Within r2SCAN, Y5Sn2Si2 (space group Cmce, #64) is found to have an electric field gradient (EFG) V_zz at tin nuclei of 13.4 ×10²¹ V/m², a Sn quadrupolar asymmetry parameter η_Q of 0.30, an electric field gradient (EFG) V_zz at silicon nuclei of 3.37 ×10²¹ V/m² and a Si quadrupolar asymmetry parameter η_Q of 0.21.
Within r2SCAN, potassium-intercalated graphite (KC8) is found to have an electric field gradient (EFG) V_zz at potassium nuclei of -3.03 ×10²¹ V/m², a K quadrupolar asymmetry parameter η_Q of 0.04, a magnitude of the K quadrupole coupling constant of 4.42 MHz and a highest K NQR frequency of 2.21 MHz.